First-principles data

formula, symmetry, system, method, remark, result
Ca2MnRhO6, P21/m, -, HSE06, -, calculated direct band gap 1.09 eV
Er₂S₃, "Pnma, no. 62", at T = 600 K, r2SCAN, -, cutoff frequency for 50% of the phonon heat transport in 100 nm grains 61 1/cm; cutoff frequency for 90% of the phonon heat transport in 100 nm grains 128 1/cm
MgAlNpO6, P-31c, -, r2SCAN, -, closest Al–O contact distance 1.91 Å; closest Np–O contact distance 2.01 Å; closest Mg–O contact distance 2.15 Å
Ba₇Ca₅, "Cmmm, no. 65", -, r2SCAN, -, n(Ba 5p) per atom summed over filled states 6.0; DOS-weighted average of E − EF over occupied Ba 5p states -14.59 eV
"Ta₂GaC(0001)/Mg(0001) stack, lattice match 2", -, -, r²SCAN+rVV10, -, interface separation energy 3.01 J/m2; shortest film–substrate distance 2.97 Å; Φ(Ta₂GaC) − Φ(Mg) 1.16 eV
"amorphous tungsten-tantalum-boron (50 at.% W, 10 at.% Ta and 40 at.% B)", -, -, r2SCAN, a learned potential made the glass; not converged, Seebeck coefficient at 300 K -2.6 uV/K
MgIn(BO3)2, R-3, -, HSE06, -, calculated spin-resolved band gap (one channel) 6.45 eV
YAu4, I4/m, -, r2SCAN, -, unscreened Drude plasma energy 4.94 eV; energy of the lowest plasmon mode 11.23 eV; plasmonic FOM (−Re ε/Im ε) at 633 nm 0.34; solar absorptance αs (opaque) 40 %; visible transmittance T_vis at a film thickness of 10 nm 24 %; spectral width of the indefinite-permittivity range 0.00 eV
Mo₂PtRh, "I4/mmm, no. 139", -, optPBE-vdW, -, atomic volume 15.2 Å³/atom
Pd₃Mg₇, "Im3̄m, no. 229", -, MS2, doubtful, density of states within about 0.4 eV of the Fermi energy 0.371 states/eV per atom
ordered W₀.₂₅Mo₀.₇₅B, "Amm2, no. 38", -, r2SCAN, -, reflectance at a wavelength of 450 nm 55 %; reflectance at a wavelength of 550 nm 57 %; reflectance at a wavelength of 633 nm 65 %; reflectance at a wavelength of 650 nm 66 %
Rb3AlF7, P4/mbm, -, r2SCAN, -, n(Rb 4p) per atom summed over filled states 6.0; DOS-weighted average of E − EF over occupied Rb 4p states -6.72 eV; n(Al 3p) per atom summed over filled states 0.5; DOS-weighted average of E − EF over occupied Al 3p states -2.72 eV; n(F 2p) per atom summed over filled states 5.7; DOS-weighted average of E − EF over occupied F 2p states -1.27 eV
antarcticite (CaCl₂·6H₂O), -, -, r²SCAN+rVV10, -, gravimetric heat capacity at constant volume (298 K) 1.33 kJ/(kg K)
K₄CaSi₃O₉, "Ama2, no. 40", -, r²SCAN shifted to the HSE06 gap, -, n(0) 1.59; high-frequency dielectric constant ε∞ 2.52; refractive index at 589 nm 1.60; birefringence in the long-wavelength limit 0.004; refractive-index anisotropy at 589 nm 0.004; V-number 68
TiZn₂Sb, "I4̄m2, no. 119", -, PBEsol, -, density of states within about 0.2 eV of the Fermi energy 0.492 states/eV per atom; average vF 3.893 10⁵ m/s; G_VRH 64.96 GPa; VRH-averaged elastic modulus E 161.4 GPa; elastic stiffness constant C11 170.2 GPa; elastic stiffness constant C12 89.85 GPa
Rh3In2S2, R-3m, -, r²SCAN+rVV10, -, "charge-current spin polarization Pj (majority spin positive) 0.00 %; rms Fermi velocity 3.79 10⁵ m/s; ωp,min over all directions 3.08 eV; ρλ product 20.2 10⁻¹⁶ Ω m²; ρλ along the best axis 20.0 10⁻¹⁶ Ω m²; ρλ along the worst axis 20.4 10⁻¹⁶ Ω m²"